First-principles data

| Compound | Space group | Case | Method | Remark | Result |
|---|---|---|---|---|---|
| Fe3N | P6322 | spins up-up-down-down | r²SCAN | doubtful | energy difference E − E(ferromagnetic start) 92.29 meV per Fe atom |
| Y2RuIr3P4 | P-4m2 | - | r²SCAN | - | PDOS(E_F) of yttrium 4d orbitals per eV per atom of Y 0.52; PDOS(E_F) of ruthenium 4d orbitals per eV per atom of Ru 0.48; PDOS(E_F) of iridium 5d orbitals per eV per atom of Ir 0.25; PDOS(E_F) of phosphorus 3p orbitals per eV per atom of P 0.19 |
| ScHfS3 | P2_1/m | - | r²SCAN | - | elastic modulus c11 87.9 GPa; elastic modulus c12 31.4 GPa; elastic modulus c13 47.6 GPa; elastic modulus c22 144 GPa; elastic modulus c23 44.4 GPa; elastic modulus c33 132 GPa |
| Rh3Ni | Pm-3m | - | HSE | - | calculated band gap 0.0 eV |